1. Zr4SeS [C2/m]: PET-MAD-S 1.6 (machine-learned potential) volume per atom 21.3 Å^3/atom
2. YFe2GeSi [I4mm]: r²SCAN μ_0M_s 0.74 T, spin polarization at the Fermi level 11 %
3. Ba2Sb [I4/mmm]: r2SCAN+rVV10 (remark: the magnetic order is undecided) magnetic moment per atom 0.00 Bohr magnetons per atom
4. Rb4KTl3Br8 [R-3m]: r2SCAN+rVV10 E above hull 18 meV per atom, cohesive energy Ec 3.03 eV per atom, density ρ 4.47 g/cm^3, formation energy E_f calculated with spin–orbit coupling (SOC) -1.546 eV per atom